Calculated properties

Compound & Symmetry & Functional & Result \\
\hline
monoclinic Li$_{4}$CoRuO$_{6}$ & C2, No. 5 & r²SCAN+U & volume of the unit cell 203.5 Å³; number of formula units Z 2 \\
monoclinic Si$_{3}$Ge$_{2}$Sn & Cm, No. 8 & DFT-HSE06 & volume of the unit cell 277.2 Å³; number of formula units Z 2 \\
orthorhombic Ba$_{6}$NiHgSn & Immm, No. 71 & DFT-r2SCAN & volume of the unit cell (36 atoms) 1515 Å³ \\
hexagonal TiAl$_{2}$ & P6/mmm, No. 191 & SevenNet-l3i5 (machine-learned potential) & volume of the unit cell (Z = 1) 48.87 Å³ \\
α-elemental tantalum & - & DFT (LDA) & volume of the unit cell 34.59 Å³; number of atoms in the cell 2 \\
monoclinic Sn$_{4}$S$_{5}$O & Cm, No. 8 & r²SCAN+rVV10 & volume of the unit cell 482.8 Å³; number of formula units Z 2 \\
rhombohedral K$_{4}$CdAs$_{2}$ & R-3m, No. 166 & PET-MAD-S 1.6 (machine-learned potential) & volume of the unit cell (hexagonal axes) 806.4 Å³; number of atoms in the cell 21 \\
tetragonal Ni$_{2}$C & I4/mcm, No. 140 & PET-OMat-S (machine-learned potential) & volume of the unit cell 104.7 Å³; number of atoms in the cell 12; volume per atom 8.727 Å³ \\
orthorhombic Ba$_{3}$Pd$_{3}$Zn$_{2}$ & Cmcm, No. 63 & DFT-r2SCAN & volume of the unit cell 846.7 Å³; number of formula units Z 4 \\
tetragonal GeSi$_{2}$ & I4$_{1}$/amd, No. 141 & DFT-r2SCAN & volume of the unit cell 250.5 Å³; number of formula units Z 4; volume per atom 20.87 Å³ \\
Sr4Bi2PN & Amm2 & PET-MAD-S 1.6 (machine-learned potential) & volume of the unit cell 494.6 Å³; number of formula units Z 2; volume per atom 30.91 Å³ \\
trigonal InCrTeO$_{6}$ & P321, No. 150 & DFT-r2SCAN & volume of the unit cell 307.5 Å³; number of formula units Z 3; volume per atom 11.39 Å³ \\